{"formula": "indium monosulfide", "sg": "#12", "case": "carriers: holes, level: amset-hse06, length: 16, thickness: 5, oxide: 1, gates: 2, supply: 0.7, off: -8", "xc": "DEVSIM, from AMSET on HSE06's bands", "Ion (p-type FET) [μA/μm]": 678}